First-principles data

compound & space group & functional & result \\
\hline
BaRhSb₂ (barium rhodium antimonide) & Cmcm & r2SCAN+rVV10 & zz component of the Ba electric-field-gradient tensor in its principal axis system 1.70 ×10²¹ V/m²; Ba-site field-gradient asymmetry parameter 0.83; magnitude of the Ba quadrupole coupling constant 9.72 MHz; Ba NQR frequency ν_NQR (highest line) 5.39 MHz; zz component of the Rh electric-field-gradient tensor in its principal axis system -3.94 ×10²¹ V/m²; Rh-site field-gradient asymmetry parameter 0.51 \\
Ta₄Hf₂C₃P₃ & C2/c & r²SCAN & zz component of the Hf electric-field-gradient tensor in its principal axis system -6.82 ×10²¹ V/m²; Hf-site field-gradient asymmetry parameter 0.30; magnitude of the Hf quadrupole coupling constant 556 MHz; Hf NQR frequency ν_NQR (highest line) 118 MHz \\
Cs2KNaTe2 & Ibam & r2SCAN+rVV10 & zz component of the Cs electric-field-gradient tensor in its principal axis system 3.98 ×10²¹ V/m²; Cs-site field-gradient asymmetry parameter 0.29; magnitude of the Cs quadrupole coupling constant 0.330 MHz; Cs NQR frequency ν_NQR (highest line) 0.070 MHz; zz component of the K electric-field-gradient tensor in its principal axis system -1.04 ×10²¹ V/m²; K-site field-gradient asymmetry parameter 0.02 \\
EuAl₃CmO₇ & Cmm2 & r²SCAN & zz component of the Eu electric-field-gradient tensor in its principal axis system -16.2 ×10²¹ V/m²; Eu-site field-gradient asymmetry parameter 0.23; magnitude of the Eu quadrupole coupling constant 353 MHz; Eu NQR frequency ν_NQR (highest line) 105 MHz \\
KBeP3O9 & P212121 & r²SCAN & zz component of the K electric-field-gradient tensor in its principal axis system 1.75 ×10²¹ V/m²; K-site field-gradient asymmetry parameter 0.66; magnitude of the K quadrupole coupling constant 2.55 MHz; K NQR frequency ν_NQR (highest line) 1.37 MHz; zz component of the Be electric-field-gradient tensor in its principal axis system -0.119 ×10²¹ V/m²; Be-site field-gradient asymmetry parameter 0.87 \\
Rb₂K₂ZnAs₂ (rubidium potassium zinc arsenide) & R3̄m & r2SCAN+rVV10 & zz component of the Rb electric-field-gradient tensor in its principal axis system 6.80 ×10²¹ V/m²; Rb-site field-gradient asymmetry parameter 0.00; magnitude of the Rb quadrupole coupling constant 21.9 MHz; Rb NQR frequency ν_NQR (highest line) 11.0 MHz; zz component of the K electric-field-gradient tensor in its principal axis system 0.06 ×10²¹ V/m²; K-site field-gradient asymmetry parameter 0.00 \\
Sc₂PdO (scandium palladium oxide) & C2/m & r²SCAN & zz component of the O electric-field-gradient tensor in its principal axis system 1.62 ×10²¹ V/m²; O-site field-gradient asymmetry parameter 0.25; magnitude of the O quadrupole coupling constant 1.00 MHz; O NQR frequency ν_NQR (highest line) 0.297 MHz \\
TlLaSiSe4 & P21/m & r2SCAN+rVV10 & zz component of the Tl electric-field-gradient tensor in its principal axis system 5.70 ×10²¹ V/m²; Tl-site field-gradient asymmetry parameter 0.16; zz component of the La electric-field-gradient tensor in its principal axis system -8.14 ×10²¹ V/m²; La-site field-gradient asymmetry parameter 0.97; magnitude of the La quadrupole coupling constant 40.5 MHz; La NQR frequency ν_NQR (highest line) 7.80 MHz \\